tetragonal Cu2GaMnSe4 [I-42m] / DFT (r2SCAN) / CV,m at 50 K 68.8 J/(mol K) / CV,m at 100 K 133.6 J/(mol K) / CV,m at 200 K 178.4 J/(mol K) / CV,m at 298 K 189.6 J/(mol K) / CV,m at 600 K 196.8 J/(mol K) / CV,m at 1000 K 198.4 J/(mol K)
La3Ir2B2N3 [I4/mmm] / DFT (r2SCAN) / E_hull 0.0 meV atom⁻¹ / E_coh 6.58 eV per atom / Fermi-level density of states 0.26 per eV per atom / bare Sommerfeld coefficient 6.0 mJ/(mol K²) / density 9.49 g cm⁻³ / formation energy E_f calculated with spin–orbit coupling (SOC) -1.298 eV per atom
orthorhombic Ni3Ta, +1% uniaxial strain along [100] / PBEsol+DMFT / Sommerfeld parameter γ 6.668 mJ/(mol K²)
tetragonal Co4Ge6Zr [I-42m] / DFT (r2SCAN) / E_hull 66 meV atom⁻¹ / E_coh 4.54 eV per atom / Fermi-level density of states 0.44 per eV per atom / bare Sommerfeld coefficient 11.4 mJ/(mol K²) / density 7.85 g cm⁻³
EuFe4P12 [Im-3] / DFT (r2SCAN) / entropy of lattice vibrations at 50 K 10 J/(mol K) / entropy of lattice vibrations at 100 K 56 J/(mol K) / entropy of lattice vibrations at 200 K 201 J/(mol K) / entropy of lattice vibrations at 298 K 328 J/(mol K) / entropy of lattice vibrations at 600 K 597 J/(mol K) / entropy of lattice vibrations at 1000 K 808 J/(mol K)
trigonal O6RhSrTe [P-31c] / DFT (r2SCAN) / entropy of lattice vibrations at 50 K 13.5 J/(mol K) / entropy of lattice vibrations at 100 K 45.9 J/(mol K) / entropy of lattice vibrations at 200 K 114.3 J/(mol K) / entropy of lattice vibrations at 298 K 173.7 J/(mol K) / entropy of lattice vibrations at 600 K 306.9 J/(mol K) / entropy of lattice vibrations at 1000 K 415.8 J/(mol K)
Zr4Mn3Rh [P4/mmm] / PBEsol+DMFT / Sommerfeld parameter γ 59.096 mJ/(mol K²)
Ni6SnSb [P-3m1], 2 + 2 superlattice / PBEsol+DMFT / Sommerfeld parameter γ 15.488 mJ/(mol K²)
CsAl(NH2)4 [P4/n] / r2SCAN+rVV10 / entropy of lattice vibrations at 50 K 29 J/(mol K) / entropy of lattice vibrations at 100 K 74 J/(mol K) / entropy of lattice vibrations at 200 K 148 J/(mol K) / entropy of lattice vibrations at 298 K 211 J/(mol K) / entropy of lattice vibrations at 600 K 358 J/(mol K) / entropy of lattice vibrations at 1000 K 490 J/(mol K)
rhombohedral ordered NbGa0.5Al1.5 [R-3m] / PBEsol+DMFT / Sommerfeld parameter γ 4.323 mJ/(mol K²)
monoclinic FePW [P2_1/m] / DFT (r2SCAN) / E_hull 46 meV atom⁻¹ / E_coh 5.60 eV per atom / Fermi-level density of states 0.64 per eV per atom / bare Sommerfeld coefficient 4.50 mJ/(mol K²) / density 12.53 g cm⁻³ / formation energy E_f calculated with spin–orbit coupling (SOC) -0.244 eV per atom
Y3Cu2Au [P-3m1] / DFT (r2SCAN) / E_hull 28 meV atom⁻¹ / E_coh 4.38 eV per atom / Fermi-level density of states 0.50 per eV per atom / bare Sommerfeld coefficient 7.02 mJ/(mol K²) / density 7.56 g cm⁻³ / formation energy E_f calculated with spin–orbit coupling (SOC) -0.466 eV per atom
Ta2V3B6 [Cmmm] / DFT (r2SCAN) / E_hull 51 meV atom⁻¹ / E_coh 6.93 eV per atom / Fermi-level density of states 0.33 per eV per atom / bare Sommerfeld coefficient 8.5 mJ/(mol K²) / density 9.18 g cm⁻³ / formation energy E_f calculated with spin–orbit coupling (SOC) -0.831 eV per atom
rhombohedral Ca2Pt3Rh [R-3m], +4.5% shear strain between [1-100] and [0001] / PBEsol+DMFT / Sommerfeld parameter γ 5.160 mJ/(mol K²)
monoclinic InNSr2Zn [P2_1/m] / r2SCAN+rVV10 / E_hull 77 meV atom⁻¹ / E_coh 3.17 eV per atom / Fermi-level density of states 0.33 per eV per atom / bare Sommerfeld coefficient 3.95 mJ/(mol K²) / density 4.84 g cm⁻³
La3Ni2Si4 [C2/m] / DFT (r2SCAN) / E_hull 70 meV atom⁻¹ / E_coh 5.19 eV per atom / Fermi-level density of states 0.51 per eV per atom / bare Sommerfeld coefficient 10.89 mJ/(mol K²) / density 5.87 g cm⁻³
monoclinic CoMgZn11 [C2/m] / DFT (r2SCAN) / E_hull 53 meV atom⁻¹ / E_coh 1.77 eV per atom / Fermi-level density of states 0.36 per eV per atom / bare Sommerfeld coefficient 10.9 mJ/(mol K²) / density 7.08 g cm⁻³
TaVSi6C8 [Pm], -1.5% uniaxial strain along [100] / PBEsol+DMFT / Sommerfeld parameter γ 23.79 mJ/(mol K²)
Sr3Ir2In3 [Cmcm] / DFT (r2SCAN) / E_hull 46 meV atom⁻¹ / E_coh 3.82 eV per atom / Fermi-level density of states 0.68 per eV per atom / bare Sommerfeld coefficient 12.88 mJ/(mol K²) / density 7.55 g cm⁻³ / formation energy E_f calculated with spin–orbit coupling (SOC) -0.460 eV per atom
tetragonal Pd2PtV [P4/mmm], -2.4% biaxial strain in the (100) plane / PBEsol+DMFT / Sommerfeld parameter γ 50.84 mJ/(mol K²)
MgZrN2 [I41/amd] / r2SCAN, harmonic, at constant volume / harmonic heat capacity CV at 298 K (r2SCAN) 76.0 J/(mol K)
Hf3PdPt2ZnIn2 [Amm2] / DFT (r2SCAN) / E_hull 0.0 meV atom⁻¹ / E_coh 5.34 eV per atom / Fermi-level density of states 0.23 per eV per atom / bare Sommerfeld coefficient 4.77 mJ/(mol K²) / density 13.33 g cm⁻³ / formation energy E_f calculated with spin–orbit coupling (SOC) -0.809 eV per atom
monoclinic Ag2Cl6Li3 [C2/m] / DFT (r2SCAN) / E_hull 49 meV atom⁻¹ / E_coh 3.01 eV per atom / Fermi-level density of states 0.39 per eV per atom / bare Sommerfeld coefficient 10.1 mJ/(mol K²) / density 3.37 g cm⁻³
trigonal Mg6PtRh2 [P-3m1], +1% biaxial strain in the (0001) plane / PBEsol+DMFT / Sommerfeld parameter γ 5.922 mJ/(mol K²)